tetragonal Pt₄Ru (space group I4/m, tetragonal); PBEsol; cell volume V (Z = 2) 146.7 Å³
monoclinic BaLi₂Mg₂Te₄ (space group C2/m, monoclinic); HSEsol; cell volume V 564.1 Å³; number of formula units Z 2
Na3PSe4 (space group P-421c); PBE; cell volume V 402.9 Å³; number of atoms in the cell 16
LiCa2BiTi4O12 (space group P42mc); r2SCANh; cell volume V 444.0 Å³; number of atoms in the cell 40
CsNiCl3-type cesium cadmium bromide; SevenNet-l3i5+D3(BJ) (machine-learned potential); cell volume V (10 atoms) 346.2 Å³
orthorhombic CaCu₂ (space group Imma, orthorhombic); r2SCAN; cell volume V 218.3 Å³; number of formula units Z 4; volume per atom 18.19 Å³
Sr2NiZn6Ga (space group R-3m); r2SCAN; cell volume V (hexagonal axes, 30 atoms) 604.8 Å³
SiTe (space group R3m); optB86b-vdW; cell volume V (hexagonal axes) 150.4 Å³; number of formula units Z 3
Heusler MgNi₂Sb; PBEsol; cell volume V 226.7 Å³; number of atoms in the cell 16; volume per atom 14.17 Å³
tetragonal AgLi₂PSe₄ (space group I-42m, tetragonal); HSE06; cell volume V 373.3 Å³; number of formula units Z 2; volume per atom 23.33 Å³
rhombohedral IrLiS₂ (space group R-3m, rhombohedral); PBEsol; cell volume V (hexagonal axes, Z = 3) 189.1 Å³
tetragonal AlTc (space group P4/mmm, tetragonal); r2SCAN; cell volume V 28.52 Å³; number of atoms in the cell 2
triclinic BrCdClO₂Pb₂ (space group P-1, triclinic); rVV10; cell volume V 322.1 Å³; number of formula units Z 2
tetragonal HfN₆TiZr₄ (space group P4mm, tetragonal); PET-OMat-S (machine-learned potential); cell volume V (12 atoms) 140.5 Å³
monoclinic B₆CrNbTa₄ (space group P2/m, monoclinic); r2SCAN+rVV10; cell volume V 138.1 Å³; number of formula units Z 1; volume per atom 11.51 Å³
triclinic Br₁₆Ir₃Sc₁₂ (space group P-1, triclinic); r2SCAN+rVV10; cell volume V 856.8 Å³; number of formula units Z 1; volume per atom 27.64 Å³
orthorhombic GaNO₂Zn₂ (space group Cmc2₁, orthorhombic); r2SCAN+rVV10; cell volume V (24 atoms) 278.6 Å³; volume per atom 11.61 Å³
rhombohedral AlIn₃O₆ (space group R3, rhombohedral); PBEsol; cell volume V (hexagonal axes, 30 atoms) 346.3 Å³
monoclinic FLaO₄Te (space group C2/m, monoclinic); HSE06; cell volume V 525.9 Å³; number of atoms in the cell 28
tetragonal CoNi₃ (space group I4/mmm, tetragonal); PBEsol; cell volume V (Z = 2) 83.10 Å³
orthorhombic potassium metasilicate (K₂SiO₃) (space group Cmcm, orthorhombic); PBEsol; cell volume V (Z = 4) 335.9 Å³; volume per atom 14.00 Å³
L12 Mn₃Pt; HSE06; cell volume V (Z = 1) 64.83 Å³
cubic AlLa₂O₆Sc (space group Fm-3m, cubic); MACE-MPA-0 (machine-learned potential); cell volume V (40 atoms) 485.2 Å³; volume per atom 12.13 Å³
PbSi9 (space group R3m); PBE; cell volume V (hexagonal axes) 662.8 Å³; number of formula units Z 3
Sn3GeSe8 (space group P2/m); rev-vdW-DF2; cell volume V 305.1 Å³; number of formula units Z 1; volume per atom 25.43 Å³
trigonal AlPbSb (space group P-3m1, trigonal); PBEsol; cell volume V 199.2 Å³; number of formula units Z 2; volume per atom 33.20 Å³
orthorhombic LiOH·H₂O (space group Ima2, orthorhombic); r2SCAN+D4; cell volume V (24 atoms) 178.3 Å³; volume per atom 7.430 Å³
cubic FeMn (space group Pm-3m, cubic); MEAM (force field); cell volume V 24.03 Å³; number of atoms in the cell 2; volume per atom 12.01 Å³
tetragonal AuCuGeS₄Zn (space group I-4, tetragonal); r2SCAN; cell volume V (Z = 2) 316.9 Å³
cubic FNPbSnSr₆ (space group F-43m, cubic); SevenNet-0 (machine-learned potential); cell volume V (Z = 4) 1193 Å³
tetragonal AlGe₂LiP₄ (space group I-4, tetragonal); HSE06; cell volume V (16 atoms) 321.8 Å³; volume per atom 20.11 Å³
tetragonal AgAlSe₄Ti (space group I-4, tetragonal); SevenNet-l3i5+D3(BJ) (machine-learned potential); cell volume V (14 atoms) 351.5 Å³; volume per atom 25.11 Å³